ordered Sn0.5Ge0.5Te (R3m)
functional: r2SCAN+rVV10
BTE-calculated LTC along the a axis at 300 K using r2SCAN: 1.97 W/(m K)
lattice thermal conductivity along the b axis at 300 K (BTE, r2SCAN): 1.97 W/(m K)
c-axis κ_lat at 300 K from first-principles Boltzmann transport (r²SCAN): 1.43 W/(m K)
Λ at κ_cum/κL = 0.5 (r2SCAN phonon BTE, 300 K): 7.0 nm
isotropic average of the lattice thermal conductivity tensor at 300 K without isotopic disorder (phonon Boltzmann equation, r2SCAN meta-GGA): 1.81 W/(m K)
four-phonon scattering rate of heat-carrying phonons normalized to their total rate at 300 K (Boltzmann equation, r2SCAN functional): 18.0 %

Ge4 Ni6 Y1 (P-6m2)
functional: r2SCAN meta-GGA
CIE L*: 76
redness (a*): 1
color parameter b*: 9
chroma (C*ab): 9